First-principles data

formula  space group  system  theory  remark  result
Ag4AlBa  P-6m2, no. 187  -  DFT-r2SCAN  -  bulk modulus B 64 GPa
Pnma CaTiO3(010) on Cmc21 Bi2GeO5(100)  -  -  r2SCAN+rVV10 with HSE06 band edges  -  ΔEv (CaTiO3 relative to Bi2GeO5) 0.271 eV; ΔEc (CaTiO3 relative to Bi2GeO5) 0.666 eV
O3PdSr  Cmcm, no. 63  temp. 600 K  DFT-r2SCAN  -  median phonon MFP for thermal transport 18 nm; median speed of heat-carrying phonons 3.2 km/s; median relaxation time of heat-carrying phonons 5.8 ps
Ca3YTe4  Cmmm  -  r2SCAN+rVV10  -  bulk modulus B 48 GPa
Al2Ge2Sr3  Immm, no. 71  -  DFT-r2SCAN  -  root mean square displacement (RMSD) of Sr along the crystallographic a axis at 298 K 0.101 Å; u_rms(Sr) along b at 298 K 0.102 Å; Sr c-axis RMS displacement at 298 K 0.103 Å; root mean square displacement (RMSD) of Al along the crystallographic a axis at 298 K 0.091 Å; u_rms(Al) along b at 298 K 0.118 Å; Al c-axis RMS displacement at 298 K 0.088 Å
Ca2Cs3PaS6  C2/m, no. 12  -  DFT-r2SCAN  -  r2SCAN gap without SOC 2.43 eV
Cl6GeNa2Sn  R3, no. 146  -  HSE06+BSE  -  binding energy Eb of the lowest-energy direct exciton 1.062 eV; excitation energy of the lowest-lying bright excitonic state 3.668 eV; RI at 589 nm (incl. excitons) 1.994
Ba2Pd3Ga4Sn  P-4m2  -  DFT-r2SCAN  -  Fermi-level density of states 0.55 per eV per atom
ClCsI2Ti  Cmcm, no. 63  -  r2SCAN+U+rVV10  -  formation energy per atom -1.6 eV atom⁻¹
Ce2Cs2O5  C2/m, no. 12  -  DFT-r2SCAN  -  average volume of cesium atoms by Bader partitioning 38.0 Å3; average volume of cerium atoms by Bader partitioning 18.7 Å3; average volume of oxygen atoms by Bader partitioning 19.5 Å3
wurtzite CdS  P63mc  P on S's site  DFT-HSE06  -  FWHM at 300 K of the luminescence from electron capture by a centre of charge 0 0.36 eV
Ge2Na2O7Sn2  P-3, no. 147  -  DFT-r2SCAN  -  bulk modulus B 52 GPa
In12La3Mg  P4/mmm, no. 123  -  DFT-r2SCAN  -  In 5p orbital occupancy per atom 1.9; centre of gravity of the occupied In 5p states with respect to the Fermi energy -2.77 eV
Mo6PtGa  Pm-3  neutral Ga vacancy, 32-atom cell  MS-PBEl  -  electronic DOS in a window of about ±0.4 eV centered on the Fermi energy 0.786 states/eV per atom
Cs3NbPo4  I-43m, no. 217  -  r2SCAN+rVV10  -  average volume of cesium atoms by Bader partitioning 42.4 Å3; average volume of niobium atoms by Bader partitioning 20.3 Å3; average volume of polonium atoms by Bader partitioning 61.1 Å3
Al8HfSc3(0001)  R3m, no. 160  terminated by Sc over Al, Sc, 3 Al and Hf  DFT-r2SCAN  -  WF 3.5 eV
ClCrO3Sr2  P4/nmm, no. 129  -  r2SCAN+SOC  -  mL(Cr) with spins along the c direction -0.024 Bohr magnetons; orbital magnetic moment of chromium with spins along [1 −1 0] -0.027 Bohr magnetons
N3TaZn2  Cmc21, no. 36  self-localized electron  DFT-r2SCAN  no self-trapped carrier was found  energy gain upon self-trapping 0.00 eV
AlMnV4  C2/m, no. 12  -  DFT-r2SCAN  -  plasma frequency ωp 2.16 eV; rms Fermi velocity ⟨v_F²⟩^(1/2) 1.73 ×10⁵ m/s; ρ0 × λ 20.0 ×10⁻¹⁶ Ω m²; smallest principal plasma frequency 1.75 eV; highest plasma frequency ωp in any direction 2.62 eV; ρ × λ (best axis) 14.5 ×10⁻¹⁶ Ω m²
CuGeNi6  P-6m2, no. 187  +1% uniaxial strain parallel to [1-100]  DFT-PBEsol  -  theoretical bandgap 0.0 eV
Ba2O8Te3  C2/c, no. 15  -  r2SCAN+rVV10  -  elastic constant C44 4.8 GPa; elastic constant C55 9.6 GPa; elastic constant C66 5.1 GPa; elastic constant C15 2.3 GPa; elastic constant C25 -0.7 GPa; elastic constant C35 -4.2 GPa
Al3InS4Se2  Cm, no. 8  -  DFT-PBEsol  -  bulk modulus B 26 GPa
PbSi3Te4  R3m, no. 160  temperature: 300, mass of: Pb, mass: 72.6  Boltzmann equation in r2SCAN+rVV10, with Pb's mass set to 72.6  -  directionally averaged κL at 300 K from the r2SCAN phonon BTE with one element's mass altered 1.25 W/(m K); maximum directional κL at 300 K from the r2SCAN phonon Boltzmann transport equation with one element's mass modified 1.30 W/(m K); r2SCAN BTE phonon thermal conductivity κph in the direction of poorest heat conduction at 300 K, with one element assigned a different mass 1.16 W/(m K); κL,max/κL,min at 300 K (r²SCAN, BTE, mass of one element modified) 1.12; isotopically pure average lattice thermal conductivity at 300 K (r2SCAN, BTE, one element's mass changed) 1.26 W/(m K); average phonon linewidth-to-frequency ratio at 300 K from the r2SCAN Boltzmann transport equation with the mass of one element modified 5.47 %
CaO3Sn2  Pnma, no. 62  -  r2SCAN and r2SCAN+rVV10  -  highest polar longitudinal optical phonon frequency 712 1/cm
F-43m ZnSe(100) on Pmc21 InGaN2(100) [wurtzite (11-20)]  -  -  r2SCAN+rVV10 with HSE06 band edges  -  ΔEv (ZnSe relative to InGaN2) -0.281 eV; ΔEc (ZnSe relative to InGaN2) 0.466 eV
orthorhombic BaGeO3(001)/tetragonal InGaAs2(001) [zincblende (100)] heterostructure  -  -  r2SCAN+rVV10 with HSE06 band edges  -  ΔEv (BaGeO3 relative to InGaAs2) -3.76 eV; ΔEc (BaGeO3 relative to InGaAs2) 1.19 eV
Au3NbPd12  P4/mmm, no. 123  -  DFT-r2SCAN  -  Nb–Pd nearest-neighbor distance 2.73 Å; nearest-neighbour spacing d(Pd–Pd) 2.73 Å; Pd–Au nearest-neighbor distance 2.80 Å
Li4PaS8U3  R-3m, no. 166  -  DFT-r2SCAN  -  V/N 21 Å³/atom
C2LaLiN4  P21/m, no. 11  -  DFT-r2SCAN  -  average vibrational frequency of the lithium atoms 378 1/cm; average vibrational frequency of the lanthanum atoms 127 1/cm; average vibrational frequency of the carbon atoms 857 1/cm; average vibrational frequency of the nitrogen atoms 560 1/cm
CdMgO2  R3m, no. 160  nitrogen substitutional on oxygen, site 3a: 0 0 0.89  r2SCAN with HSE06 band edges  -  photoluminescence linewidth at 300 K for recombination of a valence-band hole with the defect in charge state -1 0.41 eV
PbSe3  Pnma, no. 62  -  r2SCAN+rVV10  -  shear modulus of elasticity 9.0 GPa; Young modulus 24.2 GPa; ν 0.35; crystal density 6.48 g/cm3; hydrostatic bulk modulus 21.4 GPa; elastic anisotropy index Aᵁ 4.2
NbSiTa  Fmmm, no. 69  -  DFT-r2SCAN  -  absolute value of eQV_zz/h at the niobium nucleus 24.7 MHz; frequency of the uppermost Nb NQR line 4.05 MHz; silicon electric field gradient (Vzz) 4.17 ×10²¹ V/m²; EFG asymmetry parameter η at the Si site 0.00